Within r2SCAN meta-GGA, Rh4Ga21 (space group Cmce) is found to have a cell volume of 1668 Å³ and a number of atoms in the cell of 100.

Within GGA-PBE, Cs3K2Cl5 (space group P4/mmm) is found to have a cell volume (10 atoms) of 335.7 Å³.

Fe₂Co₂Ni (space group I4mm, #107) was studied in MEAM (force field) (remark: doubtful: the cell isn't fully relaxed), where its cell volume (Z = 2) equals 114.1 Å³.

ZrSnO3 (space group R-3) was studied in HSE06 hybrid DFT, where its cell volume (hexagonal axes, Z = 6) equals 589.2 Å³.

Within r2SCAN meta-GGA, La4PdPS2 (space group P2/m) is found to have a cell volume of 214.7 Å³, a number of formula units Z of 1 and a volume per atom of 26.84 Å³.

γ-Ni₃₁Si₁₂ was studied in revTPSS, where its cell volume equals 453.2 Å³ and its number of atoms in the cell equals 43.

ZnPbSi (space group F4̄3m, #216) was studied in GGA-PBEsol, where its cell volume (12 atoms) equals 276.1 Å³ and its volume per atom equals 23.01 Å³.

SrAlPt2Sn (space group I-4m2) was studied in r2SCAN meta-GGA, where its cell volume (Z = 2) equals 216.0 Å³.

Within PBE+U, EuErLuO₄ (space group Pnma, #62) is found to have a cell volume (Z = 4) of 400.1 Å³.

alpha-germanium was studied in vdW-DF-cx, where its cell volume (8 atoms) equals 183.3 Å³ and its volume per atom equals 22.91 Å³.

InGaTe₂ (space group Pm, #6) was studied in HSE06+D3, where its cell volume (8 atoms) equals 249.4 Å³ and its volume per atom equals 31.18 Å³.

Within PET-OMat-S (machine-learned potential), Be₁₂V (space group I4/mmm, #139) is found to have a cell volume (Z = 2) of 216.4 Å³.

Within GFN1-xTB (tight binding), AlGa3O6 (space group Cm) is found to have a cell volume (20 atoms) of 222.2 Å³.

Within PBE+U, Ca₂CuNi₂O₅ (space group Cmmm, #65) is found to have a cell volume of 246.4 Å³ and a number of atoms in the cell of 20.

HfNb2Al (space group P4/mmm) was studied in HSE06 hybrid DFT, where its cell volume (Z = 1) equals 73.96 Å³ and its volume per atom equals 18.49 Å³.

Within r2SCAN meta-GGA, K3RhO4 (space group I-42m) is found to have a cell volume (Z = 2) of 309.6 Å³.